When CdHg4Se4Te (Imm2, no. 44) is calculated with HSE06, the volume of the conventional unit cell (20 atoms) is 611.1 Å³ and the volume per atom is 30.55 Å³. We ran r2SCAN on MnP (Cmcm) and found that its volume of the conventional unit cell (Z = 4) is 90.62 Å³. When Sn2Si2CGe3 (Amm2) is calculated with SevenNet-0 (machine-learned potential) (remark: doubtful: it relaxed to a cell whose proportions differ from the given one's by over 8%), the volume of the conventional unit cell is 356.0 Å³, the number of atoms in the cell is 16 and the volume per atom is 22.25 Å³. When LaScB2O6 (R-3, no. 148) is calculated with PBEsol, the volume of the conventional unit cell (hexagonal axes) is 350.5 Å³, the number of atoms in the cell is 30 and the volume per atom is 11.68 Å³. When Au4ZrS4 (I-42m, no. 121) is calculated with WC, the volume of the conventional unit cell (18 atoms) is 394.7 Å³. We ran r2SCAN on Sc2MoGa3 (R-3m, no. 166) and found that its volume of the conventional unit cell (hexagonal axes, Z = 3) is 315.2 Å³. When Na4La2Br9 (P-3c1, no. 165) is calculated with r²SCAN+rVV10, the volume of the conventional unit cell (30 atoms) is 951.3 Å³. We ran vdW-DF-C09 on Cd4S2SeTe (Amm2) and found that its volume of the conventional unit cell is 441.0 Å³ and its number of formula units Z is 2. When IrRhCdGa (F-43m, no. 216) is calculated with PET-OMat-S (machine-learned potential), the volume of the conventional unit cell is 248.3 Å³ and the number of formula units Z is 4. When PbSrBiSbO6 (F-43m, no. 216) is calculated with PBEsol, the volume of the conventional unit cell is 607.8 Å³ and the number of formula units Z is 4. We ran SevenNet-0 (machine-learned potential) on Fe2Pt3Cu (P4/mmm) and found that its volume of the conventional unit cell is 82.40 Å³ and its number of formula units Z is 1. We ran PBE on La2Ir3Al (R-3m, no. 166) and found that its volume of the conventional unit cell (hexagonal axes, Z = 3) is 349.6 Å³.